MnInGaS4 (space group P3m1)
functional: r2SCAN, by a search for non-collinear orders
net magnetic moment (non-collinear calculation): 0.00 μB per formula unit

Li$_{3}$Mn$_{4}$O$_{7}$ (space group R3, #146)
functional: r2SCAN, by a search for non-collinear orders
net magnetic moment (non-collinear calculation): 0.00 μB per formula unit